Crystal  Symmetry  Functional  Result
BaSr2CaSb2O  I4mm  GGA-PBEsol  unit-cell volume (Z = 2) 422.8 Å³; volume per atom 30.20 Å³
Al2 Ga1 In1 O6  R3, No. 146  GGA-PBE  conventional cell volume (hexagonal axes) 305.5 Å³; number of formula units Z 3; volume per atom 10.18 Å³
Sb4GaN4As  I-4m2  r2SCAN meta-GGA  unit cell volume (Z = 2) 369.9 Å³; volume per atom 18.50 Å³
InGeSe3  R-3  r2SCAN+rVV10  unit cell volume (hexagonal axes, Z = 6) 765.6 Å³
Ti3Al (trititanium aluminide)  P63/mmc, No. 194  HISS  unit cell volume (8 atoms) 130.4 Å³
Au1 Ca1 Cu1  Imm2, No. 44  PET-OMAD-S (machine-learned potential)  volume of the unit cell 235.2 Å³; number of formula units Z 4
Mg1 Mn1 O8 V4  Imm2, No. 44  PBE+U  unit cell volume 318.1 Å³; number of formula units Z 2
Al1 In1 O3  R3m, No. 160  PBE+D3(BJ)  volume of the unit cell (hexagonal axes, Z = 3) 180.3 Å³
As2 Ge4 K4 P1 Sb1  Cm, No. 8  GGA-PBEsol  cell volume 657.0 Å³; number of formula units Z 2
Ge2 Ta2 W1  P4/mbm, No. 127  PET-OMAD-S (machine-learned potential)  unit-cell volume (10 atoms) 158.0 Å³; volume per atom 15.80 Å³
Os1 Te4 W2  P-1, No. 2  PET-OMAD-S (machine-learned potential)  unit cell volume (14 atoms) 348.9 Å³
Al1 Fe2 Re1  F-43m, No. 216  r2SCAN-L  volume of the conventional unit cell 203.3 Å³; number of atoms in the cell 16
Al2 Ga1 P3  Immm, No. 71  PET-OMAD-S (machine-learned potential)  cell volume 192.9 Å³; number of formula units Z 2; volume per atom 16.07 Å³
ZrTaWMo  Pm  r2SCAN meta-GGA  volume of the conventional unit cell 70.51 Å³; number of formula units Z 1
Al1 Mg1 Te4 Tl1  I-4, No. 82  DFT-LDA  unit-cell volume (14 atoms) 453.5 Å³
ZnC2O4 (zinc oxalate)  P21/c, No. 14  r2SCAN meta-GGA  unit cell volume 145.3 Å³; number of formula units Z 2; volume per atom 10.38 Å³